DFT results

cubic gallium nitride (110)/cubic ScNiBi(110) heterointerface | r2SCAN+rVV10 with HSE06 band edges | hole barrier from GaN into ScNiBi -2.31 eV | electron barrier from ScNiBi into GaN 0.49 eV
Ca4ErO(BO3)3 in Cm | r2SCAN (remark: 4f levels left out) | energy above the hull (EAH) 6 meV per atom | ρ 3.91 g/cm³
TiAg$_2$CaF$_8$ in #10 | r2SCAN | stiffness matrix element C$_{44}$ 11.0 GPa | stiffness matrix element C$_{55}$ 17.3 GPa | stiffness matrix element C$_{66}$ 14.9 GPa | stiffness matrix element C$_{15}$ -7.1 GPa | stiffness matrix element C$_{25}$ -0.8 GPa | stiffness matrix element C$_{35}$ -3.6 GPa
(101) Ho$_3$PON$_4$ surface in #140, a half layer of ON$_2$ termination above Ho, N, HoP, N, Ho, ON$_2$ and Ho | r2SCAN (remark: 4f levels left out) | mean tensile surface stress (τ$_{11}$ + τ$_{22}$)/2 1.6 N/m
lithium niobate-type ZnGeO$_3$, 2p core orbital of zinc, reference: zinc, in space group 194 | r2SCAN | core-level binding energy referenced to the VBM 1019.70 eV | XPS chemical shift -2.10 eV | initial-state BE shift -4.32 eV | relaxation contribution to the binding energy shift 2.22 eV
(010) CdSiN$_2$ surface in #33, 6.7 Å slab | r2SCAN+SOC | valence band maximum below the vacuum level 5.72 eV
FeLi$_2$Br$_4$ in #65 | r2SCAN+U | stiffness matrix element C$_{11}$ 34.5 GPa | stiffness matrix element C$_{12}$ 14.7 GPa | stiffness matrix element C$_{13}$ 8.7 GPa | stiffness matrix element C$_{22}$ 41.0 GPa | stiffness matrix element C$_{23}$ 15.2 GPa | stiffness matrix element C$_{33}$ 53.8 GPa
CuAgIr$_4$ in #38, under uniaxial strain of -2.4% in the [010] direction | LDA | density of states within about 0.2 eV of the Fermi energy 1.184 states/eV per atom
C7H10AgN3O3 in P-1 | r2SCAN+rVV10 | mean Bader atomic volume of silver 20.1 Å³ | mean Bader atomic volume of carbon 9.4 Å³ | mean Bader atomic volume of oxygen 14.8 Å³ | mean Bader atomic volume of nitrogen 10.0 Å³ | mean Bader atomic volume of hydrogen 5.3 Å³
Ba$_4$B$_{11}$O$_{20}$F in #36, r2SCAN-optimized structure | HSE06 with spin-orbit coupling | calculated VBM–CBM gap 6.69 eV
BiNiNb$_2$ in #11 | AM05 | calculated VBM–CBM gap 0.00 eV
dimorphite (As$_4$S$_3$), (010) facet | r2SCAN+D4 | E$_{surf}$ 0.13 J/m²
Fe2GaGe in P4/mmm | r2SCAN | maximum local magnetic moment 2.65 μB | magnetization 0.00 T | magnitude of the spin polarization at the Fermi level 0.00 % | energy of the lowest non-ferromagnetic order relative to the ferromagnetic state -34.2 meV per magnetic atom
GaHf$_2$N in #166 | BEEF-vdW | density of states within about 0.2 eV of the Fermi energy 0.375 states/eV per atom | mean Fermi velocity ⟨v$_F$⟩ 5.046 10⁵ m/s | ħω_p (directional average) 4.411 eV | free-carrier plasma energy in the ab plane 4.522 eV | Drude plasma frequency for light polarized along c 4.180 eV | orientation-averaged ρλ product 15.71 10⁻¹⁶ Ω m²
RbCl$_2$ in #12, in the CsCl$_2$ lattice | HISS | calculated VBM–CBM gap 5.25 eV
AlAuCa in #129 | r2SCAN | Fermi-level density of states 0.48 per eV per atom
GaPbTlF$_6$ in #143 | HSE06 (remark: doubtful: it relaxed to a cell whose proportions differ from the given one's by over 8%) | frequency of the lowest Γ-point optical mode (negative values denote imaginary frequencies) 45.38 1/cm
ZnMgCo$_4$Sc$_2$ in #38 | r2SCAN | density of states within about 0.2 eV of the Fermi energy 0.588 states/eV per atom
Al$_{11}$PtSr in #12 | r2SCAN | interband contribution to ε$_2$ at 3 eV 14 | interband contribution to ε$_2$ at 5 eV 4.0
TeSe$_2$ in #5, electrons in the conduction band | r2SCAN+SOC (remark: The undoped crystal's own electrons and holes change the coefficient by 10 μV/K or more up to 10¹⁹ per cm³ at 900 K, and the second set's often at heavier doping and lower temperature too. Those values hang on the gap, and on giving electrons and holes the same relaxation time. r2SCAN usually makes a gap too narrow. HSE06 gives these bands a gap of 1.05 eV) | thermoelectric power (TEP) at 900 K with doping of 1e+18 per cubic centimetre -175 μV/K | thermoelectric power (TEP) at 900 K with doping of 1e+19 per cubic centimetre -378 μV/K | thermoelectric power (TEP) at 900 K with doping of 1e+20 per cubic centimetre -237 μV/K | thermoelectric power (TEP) at 900 K with doping of 1e+21 per cubic centimetre -142 μV/K
Rh$_3$Sc$_2$Si in #166 | r2SCAN | V/N 15.7 Å³ per atom
Ni$_2$Co$_7$ in #162 | r2SCAN | Re ε$_r$ at 633 nm wavelength -12 | Im(ε) at 633 nm 19
Ba3SbP in P21/c | r2SCAN+rVV10 and r2SCAN | strongest infrared line wavenumber 204 1/cm | intensity of the strongest infrared line 560 km/mol | combined IR intensity of all vibrational modes 1988 km/mol | highest infrared-active longitudinal optical mode frequency 244 1/cm
GeSe in #166 | r2SCAN+rVV10 | ρ 5.30 g/cm³ | energy relative to competing phases -15 meV per atom | energy of cohesion 3.62 eV per atom; vs observed: GeSe (Pnma): cohesive energy 3.33 eV per atom (heats of formation); GeSe (orthorhombic, Pnma): density 5.56 g/cm³